{"compound": "As6Ge6Na", "space_group": "C2/m", "method": "r2SCAN+rVV10", "highest plasma frequency of any direction [eV]": 3.18, "difference between the highest and the lowest plasma frequency [eV]": 1.44}
{"compound": "Ca2H5Pd2", "space_group": "P4/mmm", "method": "r2SCAN+rVV10", "highest plasma frequency of any direction [eV]": 5.63, "difference between the highest and the lowest plasma frequency [eV]": 2.80}
{"compound": "La2H5", "space_group": "P63/mmc", "method": "r2SCAN+rVV10", "highest plasma frequency of any direction [eV]": 2.63, "difference between the highest and the lowest plasma frequency [eV]": 0.90}
{"compound": "AuBaGe", "space_group": "P6_3/mmc", "method": "r2SCAN+rVV10", "highest plasma frequency of any direction [eV]": 5.23, "difference between the highest and the lowest plasma frequency [eV]": 3.55}